Calculated properties

We ran DD-RSH-CAM on monoclinic Rb2BaCd2O4 in C2/m and found that its calculated smallest direct gap is 4.192 eV.
When triclinic (CNS3Br)(AsF6) in P-1 is calculated with r²SCAN+rVV10, the electrons per atom (filled shells, C 2p) is 2.1, the band centre from the valence band top (filled shells, C 2p) is -5.82 eV, the electrons per atom (filled shells, As 4s) is 0.6, the band centre from the valence band top (filled shells, As 4s) is -11.34 eV, the electrons per atom (filled shells, As 4p) is 0.9 and the band centre from the valence band top (filled shells, As 4p) is -7.58 eV.
When trigonal RaAs2O6 in P-31m (+0.8% uniaxial strain along [1-100]) is calculated with HSE06, the volume is 14.0 Å³ per atom.
When orthorhombic MoPt2 in Immm (-3% uniaxial strain along [010], other dimensions held) is calculated with PET-OMAD-S (machine-learned potential), the lowest optical phonon at the zone centre (negative if imaginary) is 118.6 cm⁻¹.
We ran r2SCAN on tetragonal Ti3Ni5 in P4/mmm and found that its absorption of a small sphere in water (400 to 700 nm) is 7.3 μm²/μm³ and its absorption of a small sphere in water (700 to 1350 nm) is 5.9 μm²/μm³.
We ran r2SCAN on Ag2Al2TeS3 in C2 and found that its elastic constant (C44) is 24.2 GPa, its elastic constant (C55) is 17.3 GPa, its elastic constant (C66) is 25.1 GPa, its elastic constant (C15) is -9.8 GPa, its elastic constant (C25) is 1.0 GPa and its elastic constant (C35) is 5.1 GPa.
When monoclinic Cu2Fe2Te3S in C2 is calculated with PET-OMat-S (machine-learned potential) (remark: not the ground state; doubtful: the cells may differ in a second way, such as a distortion that only some of them made, so their differences needn't come from the stated change), the lowest optical phonon at the zone centre (negative if imaginary) is 54.68 cm⁻¹.
When a tellurium antisite on the germanium site (Te_Ge) in rhombohedral germanium telluride is calculated with r²SCAN+rVV10 with HSE06 band edges (remark: further charges may be stable), the zero phonon line (electron capture at charge +1) is 0.52 eV, the relaxation energy (electron capture at charge +1) is 0.17 eV, the mean phonon energy (electron capture at charge +1) is 15 meV, the lower bound on the Huang Rhys factor (electron capture at charge +1) is 11.1, the classical barrier to nonradiative capture (electron capture at charge +1) is 0.17 eV and the emission peak if radiative (electron capture at charge +1) is 0.35 eV.
When cubic CaLaMg4 in F-43m is calculated with r2SCAN, the nearest neighbours (Mg–Mg) is 3.09 Å, the nearest neighbours (La–Mg) is 3.64 Å and the nearest neighbours (Ca–Mg) is 3.65 Å.
We ran r2SCAN on hexagonal MnNi3 in P63/mmc and found that its density is 8.51 g/cm³, its energy above competing phases is 32 meV/atom, its cohesive energy is 4.47 eV/atom and its states at Fermi level is 0.65 per eV per atom.
We ran r²SCAN+rVV10 with HSE06 band edges on the ZnS (110) [F-43m]/NaHoS2 (0001) [R-3m] interface, lattice match 4 (remark: 4f levels left out) and found that its valence offset (film less substrate) is -2.55 eV and its conduction offset (film less substrate) is -2.25 eV.
When rhombohedral Cu3Ag3Sn4Si6P12 in R3m is calculated with HSE06, the calculated band gap is 0.55 eV.
When monoclinic HgTi2Se4 in C2/m is calculated with r²SCAN+rVV10, the formation energy is -1.04 eV per atom.
When tetragonal TiMoPd in P4/nmm (on the lattice of VMoPd) is calculated with HSE06, the density of states within about 0.2 eV of the Fermi level is 0.425 states/eV per atom.
We ran PBEsol on a (010)-oriented monoclinic AgBi2S3F surface in P21/m (9.8 Å film) and found that its surface electron affinity is 3.81 eV.
We ran r2SCAN on Ca3Ni2Cu2P4 in P-3m1 and found that its interband ε2 (0.5 eV) is 29, its interband ε2 (0.75 eV) is 12, its interband ε2 (1 eV) is 8.0, its interband ε2 (1.25 eV) is 11, its interband ε2 (1.5 eV) is 12 and its interband ε2 (2 eV) is 9.1.
We ran r2SCAN on monoclinic SrCa2F7 in Cm and found that its energy above hull is 63 meV/atom, its cohesive energy is 4.97 eV/atom and its density is 3.74 g/cm³.
When a (101)-oriented orthorhombic Mg2NiO3 surface in Immm (terminated by MgO over NiO, from the bulk band edges) is calculated with r²SCAN+U, the surface ionization energy is 4.98 eV.
We ran r²SCAN+rVV10 on GaP (110) [F-43m] on top of SrTiO3 (110) [Pm-3m] and found that its work of separation is 1.26 J/m², its shortest distance across is 1.97 Å and its interface dipole is 1.72 eV.
When monoclinic AuIn2 in C2/m is calculated with r2SCAN, the plasma frequency is 6.66 eV, the rms Fermi velocity is 11.1 ×10⁵ m/s, the resistivity times mean free path is 13.0 ×10⁻¹⁶ Ω m², the lowest plasma frequency is 5.52 eV, the highest plasma frequency is 7.20 eV and the resistivity times mean free path along best axis is 11.3 ×10⁻¹⁶ Ω m².
When rhombohedral Y4AsS3 in R-3m is calculated with r2SCAN, the shear modulus is 52 GPa and the Young's modulus is 131 GPa.
When FeS2O6 in P-1 (at 300 K) is calculated with r²SCAN+U, the median free path (heat carriers) is 21 nm, the median speed (heat carriers) is 2.5 km/s and the median lifetime (heat carriers) is 6.7 ps.
We ran HSE06 on trigonal HgSnTeO6 in P-31c and found that its calculated least direct gap is 2.11 eV, its calculated band gap with spin-orbit coupling is 2.00 eV and its calculated least direct gap with spin-orbit coupling is 2.05 eV.
When trigonal InGaAsBi in P3m1 (on the lattice of InGaPBi) is calculated with HSE12s, the lowest optical phonon at the zone centre (negative if imaginary) is 32.13 cm⁻¹.
When SrCo6O11 in P63/mmc is calculated with r²SCAN+U, the mean linear thermal expansion at 300 K is 7.7 ppm/K, the mean linear thermal expansion from 300 to 1000 K is 9.6 ppm/K, the fully quasi harmonic thermal expansion at 300 K is 8.0 ppm/K, the mean Gruneisen parameter at 300 K is 1.41, the thermal pressure at 300 K is 4.3 MPa/K and the zero point swelling is 0.91 % of volume.
We ran r²SCAN+rVV10 on hexagonal Ta2GeTe in P-6m2 and found that its magnetic moment is 0.00 μB per atom.
When a (001)-oriented tetragonal La2GeS surface in I41/amd (terminated by La2GeS over La2GeS) is calculated with r²SCAN+rVV10, the surface energy is 0.79 J/m².
We ran LAK on In2Ga2BAs5 in I-4m2 (+4.5% uniaxial strain along [110], other dimensions held) and found that its calculated band gap is 0.21 eV.
We ran r2SCAN on a (112)-oriented monoclinic Pb2YSbO6 surface in C2/c and found that its surface energy is 1.02 J/m².
We ran r²SCAN+U+rVV10 on Bi2Fe2O5 in P-3 and found that its formation energy is -1.39 eV per atom.
When the GaN/a-Ti0.8Nb0.2O2.1 interface is calculated with r²SCAN with hybrid band edges (remark: a learned potential made the glass), the hole barrier is 0.821 eV.
When chlorine-site oxygen (O_Cl) (2-fold site) in tetragonal potassium manganese chloride in I4/mcm (1 in 24) is calculated with r2SCAN, the calculated gap between filled and empty levels is 1.083 eV.